{"compound": "YHf3N4", "space_group": "P63/mmc, No. 194", "system": "dilute Zr impurity", "method": "r2SCAN meta-GGA", "Zr solution energy E_sol [eV]": -1.78, "ΔH_sol(Zr) at saturation [eV]": 0.03, "Zr impurity relaxation volume Ω_rel [Å³]": 1.4}